LuIrSi [Pnma], electrons
functional: HSE06 + spin-orbit coupling
Seebeck coefficient S at room temperature and doping concentration 1e+18 cm⁻³: -8 μV K⁻¹
Seebeck coefficient S at room temperature and doping concentration 1e+19 cm⁻³: -9 μV K⁻¹
Seebeck coefficient S at room temperature and doping concentration 1e+20 cm⁻³: -9 μV K⁻¹
Seebeck coefficient S at room temperature and doping concentration 1e+21 cm⁻³: -10 μV K⁻¹

SrV2O6 [Pnma]
functional: DFT (r2SCAN)
V–O nearest-neighbor distance: 1.60 Å
Sr–O nearest-neighbor distance: 2.56 Å

zinc-blende gallium arsenide, As_{Ga}-Ga_{As} complex
functional: DFT (r2SCAN)
association energy for (As_{Ga}-Ga_{As})¹⁺ from As_{Ga}²⁺ + Ga_{As}¹⁻ (> 0 is attractive): 1.88 eV
association energy for (As_{Ga}-Ga_{As})⁰ from As_{Ga}¹⁺ + Ga_{As}¹⁻ (> 0 is attractive): 2.08 eV
association energy for (As_{Ga}-Ga_{As})²⁻ from As_{Ga}⁰ + Ga_{As}²⁻ (> 0 is attractive): 1.41 eV

SrRu2Ge2 [I4/mmm]
functional: DFT (r2SCAN)
plasma frequency along the a axis: 2.9 eV
ω_p (E ∥ c): 2.7 eV

Ca2GaBiSb [Pmmn]
functional: r²SCAN+rVV10
Ca-3d N(E_F) per eV per Ca atom: 0.25
Ga-4s N(E_F) per eV per Ga atom: 0.068
Ga-4p N(E_F) per eV per Ga atom: 0.41
Bi-6s N(E_F) per eV per Bi atom: 0.007
Bi-6p N(E_F) per eV per Bi atom: 0.20
Sb-5s N(E_F) per eV per Sb atom: 0.015

Mg2ZrRh4Ga [P4/mmm]
functional: DFT (r2SCAN)
interband ε_2 at 0.5 eV: 27
interband ε_2 at 0.75 eV: 32
interband ε_2 at 1 eV: 28
interband ε_2 at 1.25 eV: 26
interband ε_2 at 1.5 eV: 23
interband ε_2 at 2 eV: 20

SmAsTe [Pnma]
functional: r²SCAN+rVV10
EFG V_zz (As): -28.1 ×10²¹ V/m²
quadrupole asymmetry parameter for arsenic: 0.37
magnitude of C_Q(As): 212 MHz
frequency of the uppermost As NQR line: 108 MHz
EFG V_zz (Te): 5.56 ×10²¹ V/m²
quadrupole asymmetry parameter for tellurium: 0.29

amorphous 61Ta2O5-39Bi2O3 (mol%)
functional: r²SCAN+rVV10
remark: a learned potential made the glass
specific mass: 8.22 g/cm³

Fr3Fe2Cl9 [P63/mmc]
functional: r²SCAN+U+rVV10
r.m.s. amplitude of thermal vibration of Fr along the c-axis at T = 298 K: 0.158 Å
rms thermal displacement of Fr atoms normal to the c axis at 298 K: 0.152 Å
r.m.s. amplitude of thermal vibration of Fe along the c-axis at T = 298 K: 0.130 Å
rms thermal displacement of Fe atoms normal to the c axis at 298 K: 0.143 Å
r.m.s. amplitude of thermal vibration of Cl along the c-axis at T = 298 K: 0.150 Å
rms thermal displacement of Cl atoms normal to the c axis at 298 K: 0.152 Å

ZnScSe2 [R-3m]
functional: DFT (r2SCAN)
atomic volume: 20.5 Å³/atom

RBBF [R-3c]
functional: DFT (r2SCAN)
average net Bader charge per Rb atom: 0.92 e
average net Bader charge per Be atom: 1.77 e
average net Bader charge per B atom: 2.42 e
average net Bader charge per O atom: -1.69 e
average net Bader charge per F atom: -0.90 e

Ni8GeSi2 [Immm]
functional: DFT (r2SCAN)
electronic DOS at the Fermi energy: 0.42 per eV per atom

RaMgS2 [Pmmn]
functional: r²SCAN+rVV10
E_form: -2.00 eV atom⁻¹

Tl2WBr6 [Fm-3m]
functional: MACE-MPA-0 (machine-learned potential)
atomic volume: 33.2 Å³/atom

Ba3Fe2PbO9 [P-3m1]
functional: BLYP
remark: not the ground state
calculated band gap E_g: 0.00 eV

VWMn4 [F-43m]
functional: DFT (r2SCAN)
V-3d N(E_F) per eV per V atom: 1.43
W-5d N(E_F) per eV per W atom: 0.87
Mn-3d N(E_F) per eV per Mn atom: 0.77

Bi2SeS2 [Immm], Bi_{i} migration, ion charge: 3, path: the easiest
functional: HSE06 on a learned potential's paths
activation energy for migration: 0.66 eV

TaVRu2 [P4/mmm]
functional: DFT (r2SCAN)
wavelength at the reflectance minimum: 620 nm
R at the reflectance dip: 58 %

C18H15NO6 [P-1]
functional: r²SCAN+rVV10
energy above the hull (EAH): 431 meV atom⁻¹
cohesive energy (E_coh): 4.98 eV atom⁻¹
volumetric mass density: 1.56 g/cm³

Ag2CdGeS4 [Pna21], 300 K
functional: DFT (r2SCAN)
frequency below which phonons contribute 50% of κ_L: 19 cm⁻¹
frequency below which phonons contribute 90% of κ_L: 82 cm⁻¹

HfSn2 [Cmcm], (001) biaxial strain, ε = -2.25%
functional: DFT (r2SCAN)
unit-cell parameter a: 4.038 Å
b-axis lattice constant: 15.35 Å
cell parameter along the c axis: 4.293 Å
volumetric mass density: 10.38 g/cm³
mean NN distance: 2.969 Å
shortest Sn nearest-neighbour distance: 2.947 Å

TiSbSe4 [C2/m], atomically thin sheet, N = 2 layers
functional: r²SCAN+D3(BJ)
remark: doubtful
cleavage energy E_cl: 0.33 J m-2

RbNiIrCl6 [P312]
functional: r²SCAN+U+rVV10 shifted to the HSE06 gap
n_o(589 nm): 1.89
refractive index along the c axis at 589 nm: 1.83

TiNb5Fe4Pd2 [I4/mmm]
functional: GAM
remark: doubtful: the cells may be in different spin or electronic states, so their differences needn't come from the stated change
Ti3Fe2Pd–Nb3Fe2Pd mixing energy (P4/mmm endmembers as reference): 39.73 meV atom⁻¹